Calculated properties

Crystal	Symmetry	Functional	Volume of the conventional unit cell (hexagonal axes) [Å³]	Number of formula units Z
Hg2STe	R3m, no. 160	DFT (r2SCAN)	737.3	6